Formula  Symmetry  System  Method  Static ε_r  measured
WSeTe  P63mc  -2.25% biaxial strain in the (0001) plane, other dimensions held  PBE+D3(BJ)  16.4  -
Er₄Hf₃O₁₂  No. 2  -  DFT-r2SCAN  17.1  -
LaSI  No. 59  -  r²SCAN+D4  9.3  -
LaTi₂TaO₈  No. 119  -  DFT-PBE  24.8  -
Mg4ZrSnO8  F-43m  -  DFT-PBEsol  9.7  -
PbBiO₂Br  No. 123  -  DFT-r2SCAN  28.9  -
ScMg2Se3F  P-6m2  -1.5% biaxial strain in the (0001) plane  DFT-PBEsol  20.3  -
t-ZrO₂  -  -  DFT-PBE  92.1  static permittivity = 26 (tetragonal, ceramic, 298 K, at 100 kHz)
CaPO₃F  No. 12  -  DFT-r2SCAN  6.5  -
Ga2TeS2  I41md  -  r²SCAN+rVV10  8.6  -
Cs₄Mo₂O₇(O₂)  No. 1  -  r²SCAN+U  7.6  -
WS₂  No. 194  +3% biaxial strain in (0001), no Poisson relaxation  PBE+D3(BJ)  11.9  -
NbO₂(ClO₂)  No. 9  -  r²SCAN+rVV10  21.6  -
Cs2LiTlF6  Fm-3m  -  DFT-r2SCAN  11.7  -
alpha-HfNBr  -  under 2 GPa pressure  PBE+D3(BJ)  15.0  -
KIrS₂  No. 166  -  DFT-r2SCAN  9.6  -